Au₂CuAl₃ in P-3m1; TM; cell volume V: 90.14 Å³; number of atoms in the cell: 6
Ga₃PAs₂ in P3m1; LDA; volume of the unit cell: 128.1 Å³; number of atoms in the cell: 6
Ti13Se8S18 in P-3m1; r2SCAN+rVV10; conventional cell volume (Z = 1): 785.1 Å³
Cu₂CaSnSSe₃ in Cm; PBE0+SOC; conventional cell volume (16 atoms): 401.9 Å³; volume per atom: 25.12 Å³
PbF2 in Fm-3m; PBEsol (remark: doubtful); unit cell volume: 204.3 Å³; number of atoms in the cell: 12
Sn2Zn2SeTe3 in R3m; rVV10; cell volume V (hexagonal axes): 726.6 Å³; number of atoms in the cell: 24
Cd₃ZnSTe₂Se in Pm; r2SCAN; unit cell volume: 233.6 Å³; number of formula units Z: 1; volume per atom: 29.20 Å³
Ta₅W in P4/mmm; MS-PBEl; cell volume: 104.1 Å³; number of formula units Z: 1